Simulation summary

According to r²SCAN+rVV10, C8H7CoN3OS2 (space group P-1, triclinic) has a mean Bader atomic volume of cobalt of 9.9 Å³, a mean Bader atomic volume of carbon of 10.4 Å³, a mean Bader atomic volume of oxygen of 11.5 Å³, a mean Bader atomic volume of nitrogen of 15.0 Å³, a mean Bader atomic volume of hydrogen of 6.0 Å³ and a mean Bader atomic volume of sulfur of 28.2 Å³.
According to r²SCAN, La2Si3 (space group P-1) has a mean Bader atomic volume of lanthanum of 23.2 Å³ and a mean Bader atomic volume of silicon of 24.8 Å³.
According to r²SCAN, Ca7CrN6 (space group Pbcn, orthorhombic) has a mean Bader atomic volume of calcium of 13.3 Å³, a mean Bader atomic volume of chromium of 8.5 Å³ and a mean Bader atomic volume of nitrogen of 19.4 Å³.
According to r²SCAN+rVV10, RbAgZrSeS2 (space group P21/m, monoclinic) has a mean Bader atomic volume of rubidium of 26.8 Å³, a mean Bader atomic volume of silver of 19.0 Å³, a mean Bader atomic volume of zirconium of 12.8 Å³, a mean Bader atomic volume of selenium of 33.0 Å³ and a mean Bader atomic volume of sulfur of 29.0 Å³.
According to r²SCAN, Sc8NiAu2 (space group C2/m) has a mean Bader atomic volume of scandium of 14.2 Å³, a mean Bader atomic volume of nickel of 38.0 Å³ and a mean Bader atomic volume of gold of 39.6 Å³.
According to r²SCAN+rVV10, Ag8Se6S (space group Pm-3) has a mean Bader atomic volume of silver of 21.6 Å³, a mean Bader atomic volume of selenium of 26.6 Å³ and a mean Bader atomic volume of sulfur of 19.7 Å³.
According to r²SCAN+rVV10, KAgMgCl6 (space group C2, monoclinic) has a mean Bader atomic volume of potassium of 21.6 Å³, a mean Bader atomic volume of silver of 15.4 Å³, a mean Bader atomic volume of magnesium of 5.5 Å³ and a mean Bader atomic volume of chlorine of 32.4 Å³.
At the r²SCAN level, PdAu6Zn5 (space group Cmmm, orthorhombic) shows a mean Bader atomic volume of palladium of 15.8 Å³, a mean Bader atomic volume of gold of 19.5 Å³ and a mean Bader atomic volume of zinc of 11.3 Å³.